{"compound": "Ba2SrGe2", "space_group": "P21/c", "method": "r2SCAN", "ΔHf [eV/atom]": -0.7}
{"compound": "Ag5Al7", "space_group": "#25", "method": "r2SCAN", "average net Bader charge per Ag atom [e]": -0.64, "average net Bader charge per Al atom [e]": 0.46}
{"compound": "MgCd2S3", "space_group": "#36", "system": "for T = 300 K", "method": "r2SCAN", "cubic anharmonic force as a percentage of the harmonic force at classical thermal displacements": 24, "4ph percentage of the scattering rate of heat-carrying modes": 17, "percentage of κ_lat carried by phonon coherences": 1}
{"compound": "MgBeTe2", "space_group": "#33", "method": "HSE06", "theoretical energy gap [eV]": 3.2}
{"compound": "MnCo4Ge6", "space_group": "#121", "method": "r2SCAN", "bulk elastic modulus [GPa]": 146}
{"compound": "MoTa deposited on HfSiO4", "method": "r2SCAN with HSE06 band edges", "remark": "a learned potential made the glass; doubtful", "p-type Schottky barrier [eV]": 4.544}
{"compound": "Tl2BiFeO6", "space_group": "#15", "method": "r2SCAN+U", "EFG Vzz (Fe) [×10²¹ V/m²]": 1.56, "asymmetry parameter η of the Fe EFG tensor": 0.86}
{"compound": "A15 Nb3Ir", "system": "lead-on-iridium substitution (Pb_Ir), 1 in every 8 substituted", "method": "r2SCAN+SOC", "energy of substitution [eV]": 2.7}